At the PBEsol+DMFT level, rhombohedral Co7 Fe1 Sn1 Ta3 (R3m, #160) (P = 3 GPa) shows an electronic heat capacity coefficient γ of 58.46 mJ/(mol K²).

At the r2SCAN+U level, rhombohedral NiSiF6 (nickel hexafluorosilicate) (R-3, #148) shows a vibrational entropy (50 K) of 7.2 J/(mol K), a vibrational entropy (100 K) of 32.0 J/(mol K), a vibrational entropy (200 K) of 91.2 J/(mol K), a vibrational entropy (298 K) of 144.0 J/(mol K), a vibrational entropy (600 K) of 261.6 J/(mol K) and a vibrational entropy (1000 K) of 358.4 J/(mol K).

At the PBEsol+DMFT level, tetragonal Al5 Co4 W1 (P4/mmm, #123) shows an electronic heat capacity coefficient γ of 20.64 mJ/(mol K²).

At the DFT (r2SCAN) level, tetragonal Al2 Co3 Mn1 (P4/mmm, #123) shows a vibrational entropy (50 K) of 3.6 J/(mol K), a vibrational entropy (100 K) of 25.2 J/(mol K), a vibrational entropy (200 K) of 85.2 J/(mol K), a vibrational entropy (298 K) of 133.8 J/(mol K), a vibrational entropy (600 K) of 231.0 J/(mol K) and a vibrational entropy (1000 K) of 306.0 J/(mol K).

According to DFT (r2SCAN), cubic Ag1 Ba4 O12 Ti3 (Im-3m, #229) has an energy above hull of 66 meV/atom, a cohesive energy of 5.79 eV/atom, a states at Fermi level of 0.17 per eV per atom, an unenhanced Sommerfeld coefficient of 7.8 mJ/(mol K²) and a density of 6.31 g/cm³.

At the DFT (r2SCAN) level, orthorhombic C4 Hf1 Nb3 (Cmmm, #65) shows an energy above hull of 3 meV/atom, a cohesive energy of 7.77 eV/atom, a states at Fermi level of 0.35 per eV per atom, an unenhanced Sommerfeld coefficient of 6.56 mJ/(mol K²), a density of 9.10 g/cm³ and a formation energy with spin-orbit coupling of -0.758 eV/atom.

According to DFT (r2SCAN), tetragonal Hf3 Ir2 Mn1 (P4/mmm, #123) has a cohesive energy of 6.81 eV/atom, a states at Fermi level of 0.40 per eV per atom, an unenhanced Sommerfeld coefficient of 5.64 mJ/(mol K²), a density of 16.07 g/cm³ and a formation energy with spin-orbit coupling of -0.719 eV/atom.

At the DFT-PBEsol level, tetragonal NbAl3 (niobium trialuminide) (P4/mmm, #123) shows a lowest optical phonon at the zone centre (negative if imaginary) of 89.34 cm⁻¹, a mean linear thermal expansion coefficient at 300 K of 12.31 10⁻⁶/K, a thermal expansion coefficient across the c axis at 300 K of 12.39 10⁻⁶/K, a thermal expansion coefficient along the c axis at 300 K of 12.16 10⁻⁶/K, a mean Grüneisen parameter at 300 K of 1.745 and a heat capacity at constant pressure at 300 K of 93.40 J/(mol K).

According to PBEsol+DMFT, delafossite RhPdO2 has an electronic heat capacity coefficient γ of 1.816 mJ/(mol K²).

According to DFT (r2SCAN), monoclinic Bi1 Gd1 O4 (C2/c, #15) has an isochoric heat capacity (50 K) of 24.0 J/(mol K), an isochoric heat capacity (100 K) of 55.8 J/(mol K), an isochoric heat capacity (200 K) of 99.0 J/(mol K), an isochoric heat capacity (298 K) of 120.6 J/(mol K), an isochoric heat capacity (600 K) of 141.0 J/(mol K) and an isochoric heat capacity (1000 K) of 146.4 J/(mol K).

At the DFT (r2SCAN) level, Zr2V4Co3N3 (C2/c) shows an energy above hull of 98 meV/atom, a cohesive energy of 5.76 eV/atom, a states at Fermi level of 0.60 per eV per atom, an unenhanced Sommerfeld coefficient of 16.9 mJ/(mol K²) and a density of 7.16 g/cm³.

According to DFT (r2SCAN), crystalline PtIn has a volume change on forming from the elements of -9.27 %, a heat of formation of -110.2 kJ/mol, an energy above competing phases of 4.0 kJ/mol, a Young's modulus of 132 GPa, a bulk modulus of 146 GPa and a shear modulus of 49 GPa.

At the DFT (r2SCAN) level, orthorhombic In2 Ir1 Sc3 (Cmmm, #65) shows an energy above hull of 52 meV/atom, a cohesive energy of 4.70 eV/atom, a states at Fermi level of 0.50 per eV per atom, an unenhanced Sommerfeld coefficient of 7.02 mJ/(mol K²), a density of 7.57 g/cm³ and a formation energy with spin-orbit coupling of -0.693 eV/atom.

According to DFT (r2SCAN), monoclinic Ga1 In4 Sn1 (C2/m, #12) has a cohesive energy of 2.56 eV/atom, a states at Fermi level of 0.42 per eV per atom, an unenhanced Sommerfeld coefficient of 6.00 mJ/(mol K²), a density of 6.77 g/cm³ and a formation energy with spin-orbit coupling of 0.058 eV/atom.

According to DFT (r2SCAN), Mg6RhSn2 (P-62m) has an energy above hull of 41 meV/atom, a cohesive energy of 2.75 eV/atom, a states at Fermi level of 0.37 per eV per atom, an unenhanced Sommerfeld coefficient of 7.83 mJ/(mol K²), a density of 4.29 g/cm³ and a formation energy with spin-orbit coupling of -0.277 eV/atom.

According to a learned potential, harmonic, at constant volume, without any electrons' part, on a structure that the potential relaxed and DFT didn't, monoclinic O5 Ru1 V1 (P2/c, #13) has a harmonic heat capacity at 298 K by a learned potential of 124.6 J/(mol K).

According to r2SCAN+rVV10, monoclinic K2 Pu3 S6 (C2/m, #12) has an energy above hull of 15 meV/atom, a cohesive energy of 4.78 eV/atom, a states at Fermi level of 0.47 per eV per atom, an unenhanced Sommerfeld coefficient of 12.1 mJ/(mol K²), a density of 5.28 g/cm³ and a formation energy with spin-orbit coupling of -1.926 eV/atom.

At the r2SCAN+rVV10 level, rhombohedral Al1 Cu1 P2 Se6 (R3, #146) shows a vibrational entropy (50 K) of 47 J/(mol K), a vibrational entropy (100 K) of 124 J/(mol K), a vibrational entropy (200 K) of 247 J/(mol K), a vibrational entropy (298 K) of 333 J/(mol K), a vibrational entropy (600 K) of 498 J/(mol K) and a vibrational entropy (1000 K) of 623 J/(mol K).

According to DFT (r2SCAN), orthorhombic SrBi2Nb2O9 (strontium bismuth niobate) (Cmc21, #36) has a vibrational entropy (50 K) of 34 J/(mol K), a vibrational entropy (100 K) of 99 J/(mol K), a vibrational entropy (200 K) of 227 J/(mol K), a vibrational entropy (298 K) of 329 J/(mol K), a vibrational entropy (600 K) of 545 J/(mol K) and a vibrational entropy (1000 K) of 715 J/(mol K). Experimentally, it has a standard entropy of 327.2 J/(mol K) (298.15 K, low-temperature heat capacity).

According to r2SCAN+rVV10, CoPtSb6 (C2/m) has an energy above hull of 51 meV/atom, a cohesive energy of 3.71 eV/atom, a states at Fermi level of 0.41 per eV per atom, an unenhanced Sommerfeld coefficient of 7.76 mJ/(mol K²), a density of 8.26 g/cm³ and a formation energy with spin-orbit coupling of -0.215 eV/atom.

According to DFT (r2SCAN), Fe2MnGe (Fm-3m) has an energy above hull of 132 meV/atom, a cohesive energy of 4.10 eV/atom, a states at Fermi level of 0.58 per eV per atom, an unenhanced Sommerfeld coefficient of 5.48 mJ/(mol K²) and a density of 8.18 g/cm³.

At the DFT (r2SCAN) level, orthorhombic Cu1 Ge2 P3 (Imm2, #44) shows an isochoric heat capacity (50 K) of 27.6 J/(mol K), an isochoric heat capacity (100 K) of 66.6 J/(mol K), an isochoric heat capacity (200 K) of 112.8 J/(mol K), an isochoric heat capacity (298 K) of 130.8 J/(mol K), an isochoric heat capacity (600 K) of 144.6 J/(mol K) and an isochoric heat capacity (1000 K) of 147.6 J/(mol K). In the lab, Cu1 Ge2 P3 (phase not stated) shows a heat capacity of 130 J/(mol K) (300 K).

According to DFT (r2SCAN), La3RhPd2In2Sn (Amm2) has an energy above hull of 8 meV/atom, a cohesive energy of 4.62 eV/atom, a states at Fermi level of 0.70 per eV per atom, an unenhanced Sommerfeld coefficient of 14.76 mJ/(mol K²), a density of 8.37 g/cm³ and a formation energy with spin-orbit coupling of -0.901 eV/atom.

At the PBEsol+DMFT level, orthorhombic Pt6 Ta1 V1 (Cmmm, #65) (biaxially strained by +2.4% in the (001) plane) shows an electronic heat capacity coefficient γ of 17.120 mJ/(mol K²).

According to self-consistent phonons (a learned potential corrected by r2SCAN+rVV10, on DFT's structure as the potential relaxed it when warm), tetragonal thallium monosulfide (TlS) (I4/mcm, #140) has a vibrational entropy at 600 K by SCPH in a potential corrected to r2SCAN of 123.8 J/(mol K), a vibrational free energy at 600 K by SCPH in a potential corrected to r2SCAN of -229.7 meV per atom and an anharmonicity σ at 600 K by SCPH in a potential corrected to r2SCAN+rVV10 of 0.402.

According to r2SCAN+rVV10, La3IrAs (Cmcm) has an energy above hull of 112 meV/atom, a cohesive energy of 5.68 eV/atom, a states at Fermi level of 0.69 per eV per atom, an unenhanced Sommerfeld coefficient of 8.15 mJ/(mol K²), a density of 7.78 g/cm³ and a formation energy with spin-orbit coupling of -0.996 eV/atom.

At the DFT (r2SCAN) level, monoclinic As1 Mn1 Pd1 (P21/m, #11) shows an energy above hull of 111 meV/atom, a cohesive energy of 3.75 eV/atom, a states at Fermi level of 0.47 per eV per atom, an unenhanced Sommerfeld coefficient of 3.30 mJ/(mol K²) and a density of 8.35 g/cm³.

According to r2SCAN, harmonic, tetragonal Nb1 Si1 Zr1 (I4/mmm, #139) has a ratio of the lowest phonon gap's upper edge to its lower (1 if there is no gap) by r2SCAN of 1.06, a zero-point energy by r2SCAN of 42.3 meV per atom and a vibrational entropy at 298 K by r2SCAN of 77.7 J/(mol K).

According to r2SCAN, quasi-harmonic to first order, at constant pressure, with the electrons' part, if any, rhombohedral Al6 Ca3 O12 Sr1 (R3m, #160) has a heat capacity at constant pressure at 300 K by r2SCAN of 387 J/(mol K).

At the DFT (r2SCAN) level, orthorhombic Gd1 Pd1 Rh2 Tl3 Y2 (Amm2, #38) shows an energy above hull of 0.0 meV/atom, a cohesive energy of 4.38 eV/atom, a states at Fermi level of 0.59 per eV per atom, an unenhanced Sommerfeld coefficient of 12.60 mJ/(mol K²), a density of 10.65 g/cm³ and a formation energy with spin-orbit coupling of -0.686 eV/atom.

According to r2SCAN+rVV10, orthorhombic Si1 Te3 (Pnma, #62) has an energy above hull of 73 meV/atom, a cohesive energy of 3.07 eV/atom, a states at Fermi level of 0.07 per eV per atom, an unenhanced Sommerfeld coefficient of 0.64 mJ/(mol K²), a density of 5.12 g/cm³ and a formation energy with spin-orbit coupling of 0.014 eV/atom.

According to DFT (r2SCAN), monoclinic Rh2 Sb1 Sn1 (P21/m, #11) has an energy above hull of 0.0 meV/atom, a cohesive energy of 4.72 eV/atom, a states at Fermi level of 0.18 per eV per atom, an unenhanced Sommerfeld coefficient of 1.72 mJ/(mol K²), a density of 9.99 g/cm³ and a formation energy with spin-orbit coupling of -0.545 eV/atom.